DFT results

Ta2S9 [P-1] by phonons at Γ and the response to a field (r2SCAN+rVV10) => DC dielectric constant specified in the AMSET settings 7.4, effective energy of the polar optical phonons 22 meV